First-principles data

r²SCAN gives BaPtV2O8 in C2/m a V NQCC (absolute value) of 0.895 MHz and a highest nuclear quadrupole resonance frequency of vanadium of 0.180 MHz.